Compound  Symmetry  Method  Result
Sc$_{3}$Ni$_{2}$IrSn$_{3}$  P-62m  DFT-r2SCAN  ε″ (interband, 0.5 eV) 7.3; ε″ (interband, 0.75 eV) 6.6; ε″ (interband, 1 eV) 17; ε″ (interband, 1.25 eV) 18; ε″ (interband, 1.5 eV) 19; ε″ (interband, 2 eV) 24
CaPd3Rh4O12  Im-3  DFT-r2SCAN  ε″ (interband, 3 eV) 9.6; ε″ (interband, 5 eV) 5.9
AgCu2TeSe4  I-42m  r2SCAN+rVV10  ε″ (interband, 0.5 eV) 12; ε″ (interband, 0.75 eV) 5.8; ε″ (interband, 1 eV) 10; ε″ (interband, 1.25 eV) 17; ε″ (interband, 1.5 eV) 16; ε″ (interband, 2 eV) 15
MgPd9Ga2  P4/mmm  DFT-r2SCAN  ε″ (interband, 0.5 eV) 83; ε″ (interband, 0.75 eV) 56; ε″ (interband, 1 eV) 34; ε″ (interband, 1.25 eV) 25; ε″ (interband, 1.5 eV) 24; ε″ (interband, 2 eV) 27
ZrNb$_{3}$  Immm  DFT-r2SCAN  ε″ (interband, 3 eV) 17; ε″ (interband, 5 eV) 15
La$_{2}$MgRh$_{3}$Si$_{4}$  P-4m2  DFT-r2SCAN  ε″ (interband, 3 eV) 9.6; ε″ (interband, 5 eV) 7.7
SrMgIr  Pnma  DFT-r2SCAN  ε″ (interband, 3 eV) 11; ε″ (interband, 5 eV) 4.3
NiAl$_{3}$ (nickel trialuminide)  Cmcm  DFT-r2SCAN  ε″ (interband, 3 eV) 20; ε″ (interband, 5 eV) 7.3
Sc$_{4}$Pt$_{3}$Cu  R-3m  DFT-r2SCAN  ε″ (interband, 0.5 eV) 107; ε″ (interband, 0.75 eV) 50; ε″ (interband, 1 eV) 21; ε″ (interband, 1.25 eV) 11; ε″ (interband, 1.5 eV) 7.8; ε″ (interband, 2 eV) 5.9
TaGa  Cmcm  DFT-r2SCAN  ε″ (interband, 3 eV) 14; ε″ (interband, 5 eV) 13
CaAu$_{4}$Ga$_{2}$Sn  R-3m  DFT-r2SCAN  ε″ (interband, 0.5 eV) 37; ε″ (interband, 0.75 eV) 33; ε″ (interband, 1 eV) 40; ε″ (interband, 1.25 eV) 61; ε″ (interband, 1.5 eV) 49; ε″ (interband, 2 eV) 24
Zr2CBi  P63/mmc  DFT-r2SCAN  ε″ (interband, 0.5 eV) 41; ε″ (interband, 0.75 eV) 32; ε″ (interband, 1 eV) 26; ε″ (interband, 1.25 eV) 25; ε″ (interband, 1.5 eV) 22; ε″ (interband, 2 eV) 16
IrZnGe  P4/nmm  DFT-r2SCAN  ε″ (interband, 3 eV) 15; ε″ (interband, 5 eV) 12
Ni7Rh  Fm-3m  DFT-r2SCAN  ε″ (interband, 0.5 eV) 65; ε″ (interband, 0.75 eV) 42; ε″ (interband, 1 eV) 38; ε″ (interband, 1.25 eV) 38; ε″ (interband, 1.5 eV) 33; ε″ (interband, 2 eV) 26
HfZnGa  P6$_{3}$/mmc  DFT-r2SCAN  ε″ (interband, 3 eV) 15; ε″ (interband, 5 eV) 13
TbNiGa  Pnma  DFT-r2SCAN  ε″ (interband, 0.5 eV) 83; ε″ (interband, 0.75 eV) 62; ε″ (interband, 1 eV) 42; ε″ (interband, 1.25 eV) 23; ε″ (interband, 1.5 eV) 19; ε″ (interband, 2 eV) 19